DFT results

## tetragonal Al$_2$GaInSb$_4$ in P$\bar{4}$m2
LDA results
unit cell volume: 235.9 Å³
number of formula units Z: 1